First-principles data

CoInTiS3 in P21/m | DFT-r2SCAN | K_0: 32 GPa
CaGaAlSe4 in P4/nbm, at 300 K | r²SCAN+rVV10 | lattice thermal conductivity: 2.5 W m⁻¹ K⁻¹ | k_L (no isotope scattering): 2.5 W m⁻¹ K⁻¹ | lattice contribution to the thermal conductivity with 100 nm grains: 1.8 W m⁻¹ K⁻¹ | phonon thermal diffusivity D_ph: 1.6 mm²/s | heat capacity at constant volume (C_v): 1.56 MJ/(m³ K) | heat-capacity-weighted mean anharmonic linewidth relative to frequency (%): 1.9